Q: What does r2SCAN give for RuPt₂AgIr₄ (#166)?
A: The volume of the conventional unit cell (hexagonal axes) is 364.9 Å³ and the number of atoms in the cell is 24.

Q: What does r2SCAN give for NaLiMgS₂ (#156)?
A: The unit cell volume (Z = 1) is 96.66 Å³.

Task: estimate the PBE result for TiSi₄C₄Sn (#156).
Answer: cell volume (Z = 1) 133.7 Å³

Q: What does rev-vdW-DF2 give for aluminium nitride (#194)?
A: The unit cell volume (4 atoms) is 61.95 Å³ and the volume per atom is 15.49 Å³.

Task: estimate the LDA result for CaBeZn₂S₄ (#156).
Answer: volume of the unit cell (Z = 1) 156.1 Å³ and volume per atom 19.51 Å³

Q: What does PBEsol give for InNi₅ (#189)?
A: The volume of the conventional unit cell (Z = 1) is 70.92 Å³.

Task: estimate the PBE result for HoCrP₂ (#129).
Answer: conventional cell volume 133.5 Å³ and number of formula units Z 2

Q: What does r2SCAN+rVV10 give for ZnIn₂SnO₆ (#146)?
A: The unit cell volume (hexagonal axes) is 357.9 Å³ and the number of formula units Z is 3.

Q: What does r2SCAN give for Ba₂HoBiO₆ (#148)?
A: The volume of the unit cell (hexagonal axes) is 473.4 Å³ and the number of atoms in the cell is 30.

Task: estimate the r2SCAN result for Na₂AuP (#63).
Answer: volume of the unit cell (16 atoms) 345.0 Å³

Task: estimate the HSE06 result for Hg₂BC₂ (#139).
Answer: volume of the unit cell 138.3 Å³ and number of formula units Z 2

Task: estimate the r2SCAN result for CuBe7B2 (P4mm).
Answer: volume of the unit cell (Z = 1) 82.50 Å³

Q: What does r2SCAN give for MoAlB MAB phase (#63)?
A: The cell volume V (Z = 4) is 138.6 Å³.

Task: estimate the r2SCAN result for C15 LaRu₂ (#227).
Answer: conventional cell volume (24 atoms) 454.6 Å³

Task: estimate the PBE result for TiWO₅ (#31).
Answer: unit cell volume (Z = 2) 189.7 Å³

Q: What does PET-OMat-S (machine-learned potential) give for FeCoPtPdNi₈ (#6)?
A: The unit cell volume (Z = 1) is 141.0 Å³ and the volume per atom is 11.75 Å³.

Q: What does r2SCAN give for KHoO₂ (#166)?
A: The cell volume (hexagonal axes) is 189.1 Å³ and the number of formula units Z is 3.

Q: What does r2SCAN give for Na₂SiP₂ (#72)?
A: The volume of the conventional unit cell (Z = 4) is 435.0 Å³.

Q: What does BEEF-vdW give for TiWNiAl₅ (#3)?
A: The unit cell volume (8 atoms) is 118.7 Å³.

Task: estimate the PBEsol result for Sn₄S₅ (#87).
Answer: unit cell volume 428.7 Å³ and number of formula units Z 2

Q: What does r2SCAN give for CaHfN₂ (#141)?
A: The unit cell volume (16 atoms) is 205.4 Å³.

Q: What does r2SCAN give for Ca₂LuVO₆ (#14)?
A: The unit-cell volume is 239.4 Å³ and the number of formula units Z is 2.

Q: What does r2SCAN give for AgAl₃₁O₄₈ (#146)?
A: The unit cell volume (hexagonal axes, 240 atoms) is 2069 Å³ and the volume per atom is 8.620 Å³.

Q: What does PET-MAD-S 1.6+D3(BJ) (machine-learned potential) give for α-anhydrous magnesium chloride?
A: The volume of the unit cell (hexagonal axes) is 199.2 Å³, the number of atoms in the cell is 9 and the volume per atom is 22.13 Å³.

Q: What does r2SCAN give for La₃Ni₈In (#160)?
A: The cell volume (hexagonal axes, 36 atoms) is 564.5 Å³.

Task: estimate the OFR2 result for Ru₂PN₃ (#6).
Answer: unit cell volume 61.71 Å³ and number of formula units Z 1

Q: What does r2SCAN give for PdInF₆ (#13)?
A: The unit-cell volume is 221.3 Å³ and the number of atoms in the cell is 16.

Task: estimate the r2SCAN+U+rVV10 result for CoHfSnO6 (P-1).
Answer: unit cell volume 830.2 Å³ and number of atoms in the cell 72

Task: estimate the r2SCAN result for Eu3Cu2Se4 (P-1).
Answer: conventional cell volume 907.9 Å³ and number of formula units Z 4

Task: estimate the r2SCAN+rVV10 result for Nb₄C₃Sb₂ (#166).
Answer: unit cell volume (hexagonal axes, 27 atoms) 431.2 Å³ and volume per atom 15.97 Å³

Q: What does r2SCAN give for ZrMn₆GaSi₅ (#187)?
A: The volume of the conventional unit cell is 172.2 Å³, the number of formula units Z is 1 and the volume per atom is 13.25 Å³.

Q: What does r2SCAN give for LaPt₄Ga (#65)?
A: The cell volume is 220.6 Å³, the number of atoms in the cell is 12 and the volume per atom is 18.38 Å³.